First-principles data

| Crystal | Functional | Remark | Result |
|---|---|---|---|
| germanium/GaAs1−xSbx (x = 0.625) heterojunction (substrate: In0.3125Al0.25Ga0.4375As(110)) | HSE06+SOC | - | barrier height for holes going from Ge to GaAs0.375Sb0.625 0.0332 eV; computed E_g(Ge) 0.201 eV; computed E_g(GaAs0.375Sb0.625) 0.702 eV |
| KTa0.5Nb0.5O3/BaTiO3 on BaTiO3(001) | a dielectric-dependent hybrid+SOC | - | barrier height for holes going from KTa0.5Nb0.5O3 to BaTiO3 -0.232 eV; computed E_g(KTa0.5Nb0.5O3) 3.287 eV; computed E_g(BaTiO3) 3.187 eV |
| InxGa1−xAs (x = 0.6875)/Al0.3125Ga0.6875P0.375Sb0.625 heterojunction (substrate: InP(001)) | HSE06+SOC | - | barrier height for holes going from In0.6875Ga0.3125As to Al0.3125Ga0.6875P0.375Sb0.625 -0.197 eV; computed E_g(Al0.3125Ga0.6875P0.375Sb0.625) 1.241 eV |
| β-(AlxIn1−x)2O3 (x = 0.75)/β-(AlxGa1−x)2O3 (x = 0.375) heterojunction (substrate: β-Al1.5In0.5O3(−201)) | a dielectric-dependent hybrid+SOC | this method failed a lab check: barrier for holes | barrier height for holes going from β-Al1.5In0.5O3 to β-Al0.75Ga1.25O3 0.008 eV |
| lanthanum scandate/BaxSr1−xTiO3 (x = 0.5) heterojunction (substrate: Ba0.5Sr0.5TiO3(001)) | a dielectric-dependent hybrid+SOC | - | barrier height for holes going from LaScO3 to Ba0.5Sr0.5TiO3 -0.218 eV; computed E_g(LaScO3) 6.21 eV; computed E_g(Ba0.5Sr0.5TiO3) 3.29 eV |
| AlP1−xSbx (x = 0.3125)/germanium heterojunction (substrate: Ge(110)) | HSE06+SOC | - | barrier height for holes going from AlP0.6875Sb0.3125 to Ge -0.870 eV; computed E_g(AlP0.6875Sb0.3125) 1.405 eV; computed E_g(Ge) 0.716 eV |
| potassium niobate/La0.5Bi0.5Ga0.5Sc0.5O3 heterojunction (substrate: KNbO3(001)) | a dielectric-dependent hybrid+SOC | - | barrier height for holes going from KNbO3 to La0.5Bi0.5Ga0.5Sc0.5O3 -0.659 eV; computed E_g(KNbO3) 2.889 eV; computed E_g(La0.5Bi0.5Ga0.5Sc0.5O3) 3.846 eV |
| lanthanum scandate/La0.5Bi0.5Sc0.25In0.75O3 heterojunction (substrate: La0.5Bi0.5Sc0.25In0.75O3(001)) | a dielectric-dependent hybrid+SOC | - | barrier height for holes going from LaScO3 to La0.5Bi0.5Sc0.25In0.75O3 -0.711 eV; computed E_g(LaScO3) 6.122 eV; computed E_g(La0.5Bi0.5Sc0.25In0.75O3) 3.959 eV |
| germanium/Si0.78125Ge0.09375Sn0.125 heterojunction (substrate: Ge0.96875Sn0.03125(001)) | HSE06+SOC | - | barrier height for holes going from Ge to Si0.78125Ge0.09375Sn0.125 0.391 eV; computed E_g(Ge) 0.665 eV; computed E_g(Si0.78125Ge0.09375Sn0.125) 0.636 eV |
| β-(AlxGa1−x)2O3 (x = 0.75)/β-Ga2O3 heterojunction (substrate: β-Al0.75Ga1.25O3(−201)) | a dielectric-dependent hybrid+SOC | this method failed a lab check: barrier for holes | barrier height for holes going from β-Al1.5Ga0.5O3 to β-Ga2O3 -0.398 eV |
| potassium tantalate/strontium titanate heterojunction (substrate: Ca0.5Pb0.5TiO3(001)) | a dielectric-dependent hybrid+SOC | - | barrier height for holes going from KTaO3 to SrTiO3 -0.539 eV; computed E_g(KTaO3) 3.872 eV; computed E_g(SrTiO3) 3.499 eV |
| La0.5Bi0.5Al0.75In0.25O3/KxAg1−xSbO3 (x = 0.5) heterojunction (substrate: K0.5Ag0.5SbO3(001)) | a dielectric-dependent hybrid+SOC | - | barrier height for holes going from La0.5Bi0.5Al0.75In0.25O3 to K0.5Ag0.5SbO3 0.075 eV; computed E_g(La0.5Bi0.5Al0.75In0.25O3) 4.160 eV; computed E_g(K0.5Ag0.5SbO3) 1.126 eV |
| NaTaO3/LaAl0.5In0.5O3 on LaGaO3(001) | a dielectric-dependent hybrid+SOC | - | barrier height for holes going from NaTaO3 to LaAl0.5In0.5O3 -0.299 eV; computed E_g(NaTaO3) 4.476 eV; computed E_g(LaAl0.5In0.5O3) 6.461 eV |
| In0.625Al0.375P/In0.25Ga0.75As0.9375P0.0625 on In0.625Al0.375P(001) | HSE06+SOC | - | barrier height for holes going from In0.625Al0.375P to In0.25Ga0.75As0.9375P0.0625 -0.657 eV; computed E_g(In0.25Ga0.75As0.9375P0.0625) 0.967 eV |
| LaAlxSc1−xO3 (x = 0.5)/SrZrxSn1−xO3 (x = 0.5) heterojunction (substrate: GdScO3(001)) | a dielectric-dependent hybrid+SOC | - | barrier height for holes going from LaAl0.5Sc0.5O3 to SrZr0.5Sn0.5O3 0.674 eV; computed E_g(LaAl0.5Sc0.5O3) 6.295 eV; computed E_g(SrZr0.5Sn0.5O3) 6.879 eV |
| Sr0.5Pb0.5Hf0.5Sn0.5O3/LaAlxY1−xO3 (x = 0.25) heterojunction (substrate: Sr0.5Pb0.5Hf0.5Sn0.5O3(001)) | a dielectric-dependent hybrid+SOC | - | barrier height for holes going from Sr0.5Pb0.5Hf0.5Sn0.5O3 to LaAl0.25Y0.75O3 0.200 eV; computed E_g(Sr0.5Pb0.5Hf0.5Sn0.5O3) 4.53 eV; computed E_g(LaAl0.25Y0.75O3) 6.64 eV |